DFT results

crystal  symmetry  functional  result  measured
NaLaP2O7  Pnma, no. 62  r²SCAN  energy above hull 0.0 meV/atom; cohesive energy 5.77 eV/atom; density 3.80 g/cm³  density 3.81 g/cm³ (single crystal, calculated from X-ray cell, X-ray diffraction)
USbS4  P2/m, no. 10  r2SCAN+rVV10  energy above hull 75 meV/atom; cohesive energy 4.50 eV/atom; density 5.16 g/cm³; formation energy with spin-orbit coupling -0.989 eV/atom  -
CuPdSbS3  P212121, no. 19  r²SCAN  energy above hull 0.0 meV/atom; cohesive energy 3.64 eV/atom; density 5.35 g/cm³; formation energy with spin-orbit coupling -0.405 eV/atom  -
ordered K0.5Na0.5SnI3  R3, no. 146  r2SCAN+rVV10  energy above hull 37 meV/atom; cohesive energy 2.68 eV/atom; density 4.23 g/cm³; formation energy with spin-orbit coupling -0.895 eV/atom  -